DFT results

Within r²SCAN, the strontium palladium tin phosphide SrPd₂SnP (#129) is found to have a density of electronic states at εF of 0.47 per eV per atom.
Within r²SCAN, TaCoNiRh (Pmmm) is found to have a density of electronic states at εF of 0.28 per eV per atom.
Ba2CuZn6Al (R-3m) was studied in r²SCAN, where its density of electronic states at εF equals 0.49 per eV per atom.
Y₂AsSe (#166) was studied in r²SCAN, where its density of electronic states at εF equals 0.34 per eV per atom.
the platinum bismuth telluride Pt₃Bi₄Te₂ (#157) was studied in r²SCAN+rVV10, where its density of electronic states at εF equals 0.38 per eV per atom.
Within r²SCAN, intermetallic Ba₂MgAg₃Zn₄ (#115) is found to have a density of electronic states at εF of 0.51 per eV per atom.
Y₃SbS₂ (#164) was studied in r²SCAN, where its density of electronic states at εF equals 0.34 per eV per atom.
the strontium lanthanum selenide SrLa₅Se₆ (#12) was studied in r²SCAN+rVV10, where its density of electronic states at εF equals 0.51 per eV per atom.
the silver vanadium sulfide AgV₂S₄ (#156) was studied in r²SCAN+rVV10, where its density of electronic states at εF equals 0.30 per eV per atom.
FrPtTl (C2/m) was studied in r²SCAN, where its density of electronic states at εF equals 0.48 per eV per atom.
Within r²SCAN+rVV10, the gold antimonide Au₅Sb₄ (#87) is found to have a density of electronic states at εF of 0.47 per eV per atom.
intermetallic SrAuGa₂Al (#44) was studied in r²SCAN, where its density of electronic states at εF equals 0.32 per eV per atom.
Within r²SCAN, Sc2ZrRu5B2 (P4/mbm) is found to have a density of electronic states at εF of 0.65 per eV per atom.
La₆Ge₂AsS₃ (#12) was studied in r²SCAN+rVV10, where its density of electronic states at εF equals 0.22 per eV per atom.
intermetallic Ba₂Mg₆Zn (#12) was studied in r²SCAN, where its density of electronic states at εF equals 0.63 per eV per atom.
Zr₄PSe₅ (#12) was studied in r²SCAN, where its density of electronic states at εF equals 0.36 per eV per atom.